CuNb2Si2 (P4/mbm)
functional: r²SCAN+rVV10
G: 91.4 GPa
Young modulus: 236 GPa

Y2P2Se6 (P2_1), NM calculation
functional: r²SCAN+rVV10
heat of formation: -1.06 eV/atom

B-tantala (C2/c), Ag_i
functional: r²SCAN with HSE06 band edges
remark: further charges may be stable
ZPL position for electron capture by a center of charge +2: 3.30 eV
structural relaxation energy after a defect of charge +2 captures an electron: 1.24 eV
luminescence band maximum for radiative capture of an electron by the defect with charge +2: 2.06 eV
luminescence band width at 300 K for capture of an electron by the defect with charge +2: 0.69 eV

ordered In0.25Al0.75As (P-43m), calculated at 300 K
functional: r²SCAN
100 × F_cubic/F_harmonic at classical thermal displacements: 16
percent of heat-carrying phonon scattering due to four-phonon processes: 13
percentage contribution of tunneling to thermal conductivity: 1

RuKIO6 (P312)
functional: r²SCAN shifted to the HSE06 gap
refractive index in the long-wavelength limit: 2.16
clamped-ion dielectric permittivity ε(∞): 4.68
n at 589 nm: 2.47
static electronic birefringence: 0.463
birefringence Δn at 589 nm: 0.879
threshold energy for direct absorption of 1 per micrometer: 1.95 eV

Ni2Cu2LiLa (P-3m1), +2% (10-10) biaxial strain
functional: TPSS
electronic density of states near the Fermi level (within about 0.2 eV): 0.545 states/eV per atom

PdPtNi2Ge2 (P21/m), 2 + 2 superlattice
functional: r²SCAN-L
electronic density of states near the Fermi level (within about 0.4 eV): 0.248 states/eV per atom

CrMgSF5 (P-1)
functional: r²SCAN+U shifted to the HSE06 gap
refractive index in the long-wavelength limit: 1.80
clamped-ion dielectric permittivity ε(∞): 3.26
n at 589 nm: 1.92
static electronic birefringence: 0.367
birefringence Δn at 589 nm: 0.519
threshold energy for direct absorption of 1 per micrometer: 3.04 eV

ordered Mg0.8Cd0.2S (I-4m2), free carriers (electrons)
functional: r²SCAN+SOC
300 K Seebeck coefficient when doped to 1e+18 carriers per cubic centimeter: -335 μV K⁻¹
300 K Seebeck coefficient when doped to 1e+19 carriers per cubic centimeter: -153 μV K⁻¹
300 K Seebeck coefficient when doped to 1e+20 carriers per cubic centimeter: -41 μV K⁻¹

LaCa3Te4 (I4/mmm)
functional: r²SCAN+rVV10
DOS at the Fermi level: 0.29 per eV per atom

Zr2CaN3 (P-3m1)
functional: PBEsol
heat of formation: -1.77 eV/atom

La3(TeO6)(BO3) (P63)
functional: r²SCAN
main component V_zz of the EFG tensor at La: -12.1 ×10²¹ V/m²
asymmetry parameter η of the La EFG tensor: 0.31
magnitude of C_Q(La): 60.4 MHz
highest NQR transition frequency for La: 12.8 MHz
main component V_zz of the EFG tensor at B: 2.67 ×10²¹ V/m²
asymmetry parameter η of the B EFG tensor: 0.00

perovskite NbCaO3
functional: r²SCAN
bulk modulus B_0: 179 GPa

Sn3TeSeS (P2_1/m)
functional: r²SCAN+rVV10
Pugh's ductility index (B/G): 2.01
longitudinal wave velocity: 2.88 km s⁻¹
shear sound velocity: 1.57 km s⁻¹
Debye sound velocity v_D: 1.75 km s⁻¹
Debye temperature T_D: 171 K
minimum lattice thermal conductivity: 0.36 W/m·K

Ge/AlP0.3125As0.6875 heterojunction (substrate: ZnSe(110))
functional: HSE06+SOC
valence band discontinuity ΔE_v (positive if higher in Ge): 1.363 eV
calculated band gap E_g of Ge: 0.713 eV
calculated band gap E_g of AlP0.3125As0.6875: 1.985 eV

Zr3Ni2IrAl3 (P-62m)
functional: r²SCAN
bulk modulus B_0: 154 GPa

HfAu2O5 (Fdd2)
functional: r²SCAN
calculated density: 10.09 g/cc
E_hull (compound itself excluded from the hull): 72 meV/atom
cohesive energy per atom: 4.87 eV/atom

CoIrPt6 (I4/mmm)
functional: r²SCAN
unsigned on-site spin magnetic moment (Co, w/ SOC): 2.32 μ_B
unsigned on-site spin magnetic moment (Ir, w/ SOC): 0.40 μ_B

AlZn3Sr4 (Pmm2)
functional: r²SCAN
G: 12.7 GPa
Young modulus: 33.0 GPa
Poisson's ratio: 0.30
calculated density: 3.74 g/cc
bulk modulus B: 27.6 GPa
universal anisotropy index A^U: 0.89

ordered Nb0.5Ta0.5Mo2 (Cmm2)
functional: HSE06
average volume per atom: 16.1 Å³/atom

GaAl2N2As (P3m1)
functional: PBEsol
heat of formation: -0.64 eV/atom

Ga2Sr2O5 (Pbca)
functional: r²SCAN
vibrational frequency with the highest IR intensity: 284 cm^-1
intensity of the strongest IR band: 640 km/mol
total infrared intensity: 4964 km/mol
maximum polar-mode LO frequency ω_LO: 743 cm^-1

Ba6SrZrB6O18 (R-3), K_Ba
functional: r²SCAN with HSE06 band edges
remark: further charges may be stable
luminescence band width at 300 K for capture of an electron by the defect with charge 0: 0.78 eV

Ag(C4H4N2)(NO2) (C2/c)
functional: r²SCAN and r²SCAN+rVV10
maximum polar-mode LO frequency ω_LO: 3191 cm^-1